DFT results

We ran PBEsol on a tetragonal Rh$_3$NiGa$_2$(1 1 0) slab in P4/mmm, #123 (film 6.3 angstroms in thickness) and found that its vacuum work function is 4.92 eV.
When a hexagonal Hf$_4$C$_2$AsSe(11-20) slab in P-6m2, #187 (film 8.5 angstroms in thickness) is calculated with rev-vdW-DF2, the vacuum work function is 3.95 eV.
When a trigonal FeCo$_3$Al$_2$(10-12) slab in P-3m1, #164 is calculated with r2SCAN, the vacuum work function is 4.80 eV.
We ran r2SCAN on a tetragonal VPd$_6$Al(1 1 3) slab in P4/mmm, #123 and found that its vacuum work function is 4.65 eV.
We ran r2SCAN on a tetragonal CoPt$_2$Ni(1 1 0) slab in P4/mmm, #123 (film 7.5 angstroms in thickness) and found that its vacuum work function is 5.14 eV.
We ran r2SCAN on a monoclinic TaW$_8$Mo$_3$(2 0 -1) slab in C2/m, #12 (a half layer of W termination above W, W, W, Mo and W) and found that its vacuum work function is 4.15 eV.
When a monoclinic Zr$_8$C$_2$N$_3$(1 1 0) slab in C2/m, #12 (2 Zr termination above CN) is calculated with r2SCAN, the vacuum work function is 2.89 eV.
We ran HISS on a tetragonal CaZn$_2$Al$_2$(1 0 0) slab in I4/mmm, #139 (film 6.1 angstroms in thickness) and found that its vacuum work function is 3.81 eV.
When a trigonal Hf$_{10}$Ge$_7$(10-10) slab in P-31m, #162 is calculated with r2SCAN, the vacuum work function is 4.45 eV.
When the (10-11) surface of TaCo6Ge6 in P6/mmm (3.7 Å film) is calculated with PBEsol, the vacuum work function is 4.73 eV.
When an orthorhombic ZrPtSi$_2$(0 0 1) slab in Cmcm, #63 (film 5.9 angstroms in thickness) is calculated with r2SCAN, the vacuum work function is 4.29 eV.
We ran r2SCAN on a hexagonal Ni$_2$ZrSb(0001) slab in P6$_3$/mmc, #194 (a half layer of Ni termination above Zr) and found that its vacuum work function is 4.03 eV.
When the (001) surface of Hf2Co3Si4 in P21/c (7.2 Å film) is calculated with HSE06, the vacuum work function is 4.52 eV.
We ran LDA on a (11-20)-oriented film of SrSn$_2$Ge$_2$ (about 10 Å thick, orientation given in the ordered crystal's axes, with lead in place of the outermost tin) and found that its vacuum work function is 3.95 eV.
When a (110)-oriented film of TiPd$_2$Sn (~9 Å thick, outermost Pd replaced by Pt) is calculated with MVS, the vacuum work function is 4.37 eV.
We ran r2SCAN on an orthorhombic Fe$_2$Rh(0 2 1) slab in Cmcm, #63 and found that its vacuum work function is 3.95 eV.
We ran HSE06 on a (10-10) film of Sr2NiCu (about 7 Å thick (on the ordered crystal's own axes), with Co for the outermost Cu) and found that its vacuum work function is 2.81 eV.
We ran r2SCAN on a CoSn-type NiIn(10-11) slab (In termination above NiIn) and found that its vacuum work function is 4.12 eV.
When a monoclinic YMoN$_2$(1 0 1) slab in C2/m, #12 is calculated with r2SCAN, the vacuum work function is 2.30 eV.
When an orthorhombic MgAlSi(2 1 0) slab in Pnma, #62 is calculated with r2SCAN, the vacuum work function is 4.15 eV.
When a tetragonal Zr$_2$Zn(1 0 1) slab in I4/mmm, #139 (Zr termination above Zn) is calculated with r2SCAN, the vacuum work function is 3.29 eV.
When a cubic IrRhAl$_2$(1 1 0) slab in Fm-3m, #225 (film 6.3 angstroms in thickness) is calculated with HSE06, the vacuum work function is 4.89 eV.
When a monoclinic AgSbTe$_2$(0 1 0) slab in C2/m, #12 (film 6.5 angstroms in thickness) is calculated with HSE06 (remark: doubtful), the vacuum work function is 4.73 eV.
In the lab, Au (Fm-3m) shows a work function of 5.1 eV (photoelectric). We ran r2SCAN+SOC on the (0001) surface of Au in R-3m (7.1 Å film) and found that its vacuum work function is 5.21 eV.